r²SCAN gives tetragonal Fe5Al2Si in I4/mmm a volume of the conventional unit cell (16 atoms) of 189.4 Å³ and a volume per atom of 11.84 Å³.
r²SCAN predicts that monoclinic NaSi2BO6 in C2 has a cell volume of 471.2 Å³ and a number of atoms in the cell of 40.
LDA gives cubic Ta in Im-3m a volume of the unit cell (2 atoms) of 34.41 Å³.
r²SCAN gives cubic Ba2TiNbO6 in Fm-3m a cell volume of 530.8 Å³ and a number of atoms in the cell of 40.
r²SCAN gives orthorhombic NaAlF4 in Cmcm a unit cell volume of 283.7 Å³ and a number of formula units Z of 4.
r2SCAN+U predicts that tetragonal CeMnPuO6 in P4_2nm has a cell volume (Z = 2) of 250.2 Å³.
PBE gives L21 CuNi2Sn a unit cell volume of 215.1 Å³, a number of formula units Z of 4 and a volume per atom of 13.44 Å³.
r²SCAN gives cubic SrVO3 in Pm-3m a volume of the conventional unit cell of 56.65 Å³ and a number of atoms in the cell of 5.
PET-OMAD-S (machine-learned potential) gives tetragonal CsInSe2 in I4/mcm a volume of the conventional unit cell of 515.0 Å³, a number of formula units Z of 4 and a volume per atom of 32.19 Å³.
SCAN gives B1 TiC a volume of the conventional unit cell of 80.81 Å³ and a number of formula units Z of 4.
HSE06 predicts that SrYCuS3 in P21/m has a unit-cell volume (Z = 2) of 272.5 Å³ and a volume per atom of 22.71 Å³.
PET-MAD-S 1.6 (machine-learned potential) predicts that Ir2Rh in I41/amd has a unit-cell volume (Z = 8) of 338.1 Å³.
r²SCAN gives rhombohedral LiLaTe2 in R-3m a conventional cell volume (hexagonal axes, 12 atoms) of 384.3 Å³ and a volume per atom of 32.03 Å³.
LDA predicts that half-Heusler ScPdBi has a unit-cell volume of 256.4 Å³ and a number of formula units Z of 4.
PET-OMat-S (machine-learned potential) predicts that orthorhombic Ba2AgPd3Zn4 in C222 has a unit cell volume of 446.1 Å³, a number of atoms in the cell of 20 and a volume per atom of 22.31 Å³.
r2SCAN+rVV10 gives Y6PtTe5 in C2/m a unit-cell volume of 696.2 Å³ and a number of atoms in the cell of 24.
SevenNet-0 (machine-learned potential) predicts that monoclinic Ir2CoAl3 in C2/m has a cell volume of 315.5 Å³ and a number of atoms in the cell of 24.
r²SCAN gives orthorhombic Mn6C in Cmcm a unit cell volume of 686.6 Å³, a number of atoms in the cell of 56 and a volume per atom of 12.26 Å³.
PBEsol gives CsCl-type BePd a unit cell volume (2 atoms) of 21.91 Å³.
r²SCAN predicts that tetragonal TiMo2SiN2 in P4mm has a unit-cell volume (Z = 1) of 72.45 Å³.
HSE06 gives cubic Li3TaO4 in I-43m a cell volume (64 atoms) of 594.6 Å³.
PET-OMAD-S (machine-learned potential) gives monoclinic BiAs7Se12 in Pm a volume of the conventional unit cell (20 atoms) of 483.8 Å³ and a volume per atom of 24.19 Å³.
r²SCAN predicts that monoclinic BiGaSe3 in P2_1/m has a cell volume of 302.1 Å³, a number of formula units Z of 2 and a volume per atom of 30.21 Å³.
SCAN predicts that B1 HoN has a unit cell volume of 113.2 Å³, a number of formula units Z of 4 and a volume per atom of 14.15 Å³.